First-principles data

compound	symmetry	case	method	remark	result
Sr2Sc2(B2O5)(BO3)2	P-1	interstitial O	HSE06	further charges may be stable	(2−/0) level relative to the valence band maximum 2.36 eV; (2−/0) level's depth below the conduction band minimum 4.10 eV
BaSm2PtO5	P4/mbm	Pt on Sm's site	r2SCAN with HSE06 band edges	4f levels left out	(2−/−) level relative to the valence band maximum 2.23 eV; (2−/−) level's depth below the conduction band minimum 1.67 eV; (3−/2−) level relative to the valence band maximum 2.58 eV; (3−/2−) level's depth below the conduction band minimum 1.31 eV